Calculated properties

| compound | space group | case | functional | result |
|---|---|---|---|---|
| monoclinic In$_5$Ga$_4$Sn$_2$ | C2/m | - | r²SCAN | Im ε$_{inter}$ at ħω = 0.5 eV 157; Im ε$_{inter}$ at ħω = 0.75 eV 117; Im ε$_{inter}$ at ħω = 1 eV 89; Im ε$_{inter}$ at ħω = 1.25 eV 68; Im ε$_{inter}$ at ħω = 1.5 eV 54; Im ε$_{inter}$ at ħω = 2 eV 26 |
| orthorhombic potassium zirconate (K$_2$ZrO$_3$) | Pnma | absolute temperature 300 K | r²SCAN | lattice thermal conductivity along the a axis within a single 100 nm grain 3.0 W/(m K); phonon thermal conductivity in the b direction inside one 100 nm grain 1.2 W/(m K); single-grain lattice thermal conductivity κ$_l$ (c axis, 100 nm grain) 1.2 W/(m K) |